With r2SCAN, we obtain for AuPdSr2 (P2_1/m) a 4d-projected electron count per Pd site in the occupied bands of 9.7, a centroid of the occupied Pd 4d PDOS (E_F = 0) of -2.52 eV, a 5d-projected electron count per Au site in the occupied bands of 9.8 and a centroid of the occupied Au 5d PDOS (E_F = 0) of -4.79 eV.

Calculations on Al2Fe3Ga (Pmmm) with r2SCAN yield a 3d-projected electron count per Fe site in the occupied bands of 6.9, a centroid of the occupied Fe 3d PDOS (E_F = 0) of -2.40 eV, a 4s-projected electron count per Ga site in the occupied bands of 1.1, a centroid of the occupied Ga 4s PDOS (E_F = 0) of -7.64 eV, a 4p-projected electron count per Ga site in the occupied bands of 2.5 and a centroid of the occupied Ga 4p PDOS (E_F = 0) of -4.31 eV.